BaRhBi (space group P6_3/mmc)
functional: PBE
net magnetic moment μ: 0.00 μB/atom